Q: What does DFT-r2SCAN give for Li2MnAlH6 [P-3m1]?
A: The volume of the conventional unit cell (10 atoms) is 89.50 Å³ and the volume per atom is 8.950 Å³.

Task: estimate the DFT-r2SCAN result for orthorhombic TaNb [No. 25].
Answer: volume of the conventional unit cell (8 atoms) 144.2 Å³

Q: What does DFT-PBEsol give for tetragonal MgCdZn2Se4 [No. 111]?
A: The volume of the conventional unit cell is 197.1 Å³ and the number of formula units Z is 1.

Task: estimate the DFT-PBEsol result for rhombohedral ScGaO3 [No. 161].
Answer: volume of the conventional unit cell (hexagonal axes) 317.3 Å³ and number of atoms in the cell 30

Q: What does r²SCAN+D3(BJ) give for cubic Ge3Cl8 [No. 219]?
A: The volume of the conventional unit cell is 5244 Å³ and the number of formula units Z is 16.

Q: What does DFT-r2SCAN give for orthorhombic MoGaB4 [No. 71]?
A: The volume of the conventional unit cell is 107.7 Å³ and the number of atoms in the cell is 12.

Q: What does DFT-r2SCAN give for trigonal Bi4As2Se3 [No. 164]?
A: The volume of the conventional unit cell is 259.9 Å³ and the number of atoms in the cell is 9.

Q: What does PET-OMat-S (machine-learned potential) give for Mg2Y3Au3In [Amm2]?
A: The volume of the conventional unit cell is 415.6 Å³, the number of atoms in the cell is 18 and the volume per atom is 23.09 Å³.

Task: estimate the PBE0 result for tetragonal Zr2Co [No. 140].
Answer: volume of the conventional unit cell (12 atoms) 232.8 Å³

Q: What does DFT-r2SCAN give for hexagonal Mn4SbAs3 [No. 187]?
A: The volume of the conventional unit cell is 147.8 Å³, the number of formula units Z is 1 and the volume per atom is 18.47 Å³.

Task: estimate the r²SCAN+U result for rhombohedral ZrVO3 [No. 148].
Answer: volume of the conventional unit cell (hexagonal axes, 30 atoms) 358.5 Å³

Task: estimate the DFT-PBEsol result for orthorhombic PtPd3Si4 [No. 36].
Answer: volume of the conventional unit cell 469.7 Å³, number of formula units Z 4 and volume per atom 14.68 Å³

Task: estimate the r²SCAN0 result for CsErZnTe3 [Cmcm].
Answer: volume of the conventional unit cell 870.2 Å³ and number of atoms in the cell 24

Q: What does r²SCAN+rVV10 give for Ba2Si [Pnma]?
A: The volume of the conventional unit cell is 453.0 Å³, the number of formula units Z is 4 and the volume per atom is 37.75 Å³.

Q: What does r²SCAN+U give for triclinic Zn2FeWO6 [No. 1]?
A: The volume of the conventional unit cell is 109.0 Å³ and the number of atoms in the cell is 10.

Task: estimate the PBE+D3 result for zinc-blende GaN [F-43m].
Answer: volume of the conventional unit cell (8 atoms) 93.72 Å³

Q: What does MACE-MPA-0 (machine-learned potential) give for LaMnSi3 [Fmm2]?
A: The volume of the conventional unit cell (Z = 4) is 355.3 Å³ and the volume per atom is 17.76 Å³.

Q: What does DFT-r2SCAN give for RhIr3Al4 [P4/mmm]?
A: The volume of the conventional unit cell (8 atoms) is 106.8 Å³.

Task: estimate the DFT-r2SCAN result for tetragonal Sr2Rh3ZnSn4 [No. 115].
Answer: volume of the conventional unit cell (10 atoms) 226.5 Å³

Task: estimate the DFT-PBE result for elpasolite caesium silver antimony chloride.
Answer: volume of the conventional unit cell (40 atoms) 1277 Å³ and volume per atom 31.92 Å³

Q: What does DFT-r2SCAN give for monoclinic La3Y2Pd2 [No. 12]?
A: The volume of the conventional unit cell (14 atoms) is 417.2 Å³.

Q: What does r²SCAN+D3(BJ)-ATM+SOC give for orthorhombic FrNa2Bi [No. 59]?
A: The volume of the conventional unit cell is 327.8 Å³ and the number of formula units Z is 2.

Task: estimate the PBEsol, at 300 K with vibrations, on the crystal relaxed again in that result for tetragonal terbium orthovanadate [No. 141].
Answer: volume of the conventional unit cell 320.9 Å³ and number of formula units Z 4

Task: estimate the MACE-MPA-0 (machine-learned potential) result for monoclinic MnFeTi3O8 [No. 8] (remark: not the ground state).
Answer: volume of the conventional unit cell 302.1 Å³ and number of formula units Z 2